Computed values

Crystal, Symmetry, Method, Net magnetic moment [μB per formula unit]
TiLiBO4, #82, DFT (r2SCAN), 0.00